Crystal & Space group & Method & Energy of mixing from AgBiSe2 and AgBiS2 in the R-3m structure [meV/atom] \\
\hline
AgBiSeS & P2/m & r²SCAN+D4 & 9.178 \\